Simulation summary

InFe$_2$Br$_8$ (Cm) | r2SCAN+U+rVV10 | calculated least direct gap: 1.12 eV
RbBi5Te8 (C2/m), Te vacancy, site 4i at 0.07 0 0.67, in the growth that favours it most | r2SCAN+rVV10 with HSE06 band edges (remark: further charges may be stable) | formation energy with Fermi level at valence band top (charge +2): -0.20 eV | formation energy with Fermi level at valence band top (charge +1): 0.54 eV | formation energy with Fermi level at valence band top (charge 0): 1.12 eV
Pbcn Mo2C(101) on Fd-3m TiW(110) [bcc (110)] | r2SCAN+rVV10 | work of separation: 4.86 J/m² | shortest distance across: 2.10 Å | contact potential: -0.34 eV
Zn$_2$Mg$_2$HgSeTe$_4$ (Cm), +2% (010) biaxial strain | DFT (PBEsol) | volume: 30.8 Å³ per atom
NiP$_2$O$_7$ (P2$_1$) | r2SCAN+U | energy above hull: 193 meV/atom | density: 3.41 g/cm³
NaCl-type InP | r2SCAN meta-GGA | plasma frequency: 6.28 eV | rms Fermi velocity: 7.47 ×10⁵ m/s | resistivity times mean free path: 10.4 ×10⁻¹⁶ Ω m²
In$_5$La$_4$Ge$_2$ (P2/m) | r2SCAN meta-GGA | width of hyperbolic range: 0.00 eV | mean interband ε2 from 800 to 2500 nm: 32
MgPd2Cu (Fm-3m) | r2SCAN meta-GGA | states at the Fermi level per eV per atom of its element (Pd 4d): 0.073 | states at the Fermi level per eV per atom of its element (Cu 3d): 0.090
BiPd$_4$La (F$\bar{4}$3m) | r2SCAN meta-GGA | electrons per atom (filled shells, Bi 6s): 1.7 | band centre from the Fermi level (filled shells, Bi 6s): -11.05 eV | electrons per atom (filled shells, Bi 6p): 3.1 | band centre from the Fermi level (filled shells, Bi 6p): -3.30 eV
VTiS$_4$ (C2/m) | r2SCAN+rVV10 | states at the Fermi level: 0.30 per eV per atom
tetragonal ZrO$_2$(100) covered by TiIr$_3$(100) | r2SCAN+rVV10 | shortest distance across: 1.99 Å | interface dipole: 2.15 eV
Ga$_4$Pd$_3$Ca$_2$Si (P$\bar{4}$m2) | r2SCAN meta-GGA | width of hyperbolic range: 0.00 eV | mean interband ε2 from 800 to 2500 nm: 42